First-principles data

PET-OMat-S (machine-learned potential) gives NdPt2Zn3 [P6/mmm] a unit cell volume of 109.0 Å³ and a number of atoms in the cell of 6.